Calculated properties

1. Zr3NbGa2C2 (P-3m1): GGA-PBEsol cell volume 254.6 Å³, number of atoms in the cell 16
2. RbBiV2O6 (P4/mmm): r²SCAN+U unit-cell volume (Z = 1) 149.7 Å³
3. HgSnAs2 (Cm): PET-MAD-S 1.6 (machine-learned potential) cell volume V 230.0 Å³, number of atoms in the cell 8, volume per atom 28.76 Å³
4. CaPd4P2 (Cmmm): r²SCAN conventional cell volume 224.1 Å³, number of atoms in the cell 14
5. AgSi2P3 (Imm2): GGA-PBEsol unit cell volume (12 atoms) 229.2 Å³
6. AuInS2 (R-3m): r²SCAN unit cell volume (hexagonal axes, Z = 3) 286.2 Å³
7. aluminum arsenide: MACE-MPA-0+D3(BJ) (machine-learned potential) conventional cell volume (8 atoms) 182.1 Å³, volume per atom 22.76 Å³
8. In2GaAlAsP3 (Cm): GFN1-xTB (tight binding) cell volume V 379.8 Å³, number of formula units Z 2, volume per atom 23.74 Å³
9. ZrWO5 (P-1): r²SCAN+rVV10 conventional cell volume 345.2 Å³, number of atoms in the cell 28
10. Ti6O (Cmmm): GGA-PBEsol cell volume V (14 atoms) 203.7 Å³
11. HgGeO3 (R-3c): HSE conventional cell volume (hexagonal axes) 318.8 Å³, number of formula units Z 6
12. WMn2 (Fd-3m): MS2 unit cell volume 285.9 Å³, number of atoms in the cell 24
13. Al4W5 (I4/mmm): r²SCAN+SOC unit cell volume (Z = 2) 279.0 Å³, volume per atom 15.50 Å³
14. RbYThTiO6 (P4/nmm): r²SCAN+rVV10 unit cell volume (20 atoms) 285.6 Å³
15. CaC2-III (C2/m): DFT-LDA conventional cell volume 180.1 Å³, number of formula units Z 4
16. CoRhZnB (P21): PET-OMat-S (machine-learned potential) unit cell volume 90.21 Å³, number of atoms in the cell 8, volume per atom 11.28 Å³
17. K2NiF4-type Ca2SiO4 (I4/mmm): r²SCAN conventional cell volume 148.9 Å³, number of formula units Z 2
18. Li2CdPuCl8 (P2/m): r²SCAN+rVV10 unit-cell volume (Z = 1) 286.9 Å³
19. TaRuNiAl (P4mm): GGA-PBEsol volume of the conventional unit cell 55.05 Å³, number of formula units Z 1
20. ScZrAl4 (F-43m): r²SCAN unit cell volume (24 atoms) 425.8 Å³, volume per atom 17.74 Å³
21. Sc3SbTe2 (R-3m): r²SCAN unit-cell volume (hexagonal axes) 461.5 Å³, number of atoms in the cell 18
22. Au2Ag2SnBi (I4mm): GGA-PBEsol unit cell volume 247.5 Å³, number of atoms in the cell 12, volume per atom 20.63 Å³
23. Mo3P (I-42m): GGA-PBEsol volume of the unit cell 454.2 Å³, number of atoms in the cell 32, volume per atom 14.19 Å³
24. Pd3P2S8 (P-3m1): r²SCAN conventional cell volume 315.6 Å³, number of atoms in the cell 13, volume per atom 24.28 Å³
25. CaBi (P4/mmm): r²SCAN unit-cell volume (Z = 1) 61.36 Å³
26. yttrium disilicate (P43212): r²SCAN volume of the unit cell (Z = 4) 535.5 Å³
27. TiRu (Pnma): HSE volume of the conventional unit cell 117.5 Å³, number of atoms in the cell 8
28. Fe2Co5RuGa8 (I4/mmm): r²SCAN unit cell volume 391.6 Å³, number of formula units Z 2
29. ferroelectric orthorhombic zirconia: GGA-PBEsol unit cell volume (Z = 4) 134.8 Å³, volume per atom 11.24 Å³
30. palladosilicide (palladium silicide): r²SCAN cell volume (Z = 3) 127.0 Å³, volume per atom 14.11 Å³
31. WMoFeB2 (Cmmm): GGA-PBEsol unit cell volume 205.1 Å³, number of formula units Z 4, volume per atom 10.25 Å³
32. Sn2TeSe6 (C2/m): r²SCAN+rVV10 unit-cell volume (18 atoms) 485.3 Å³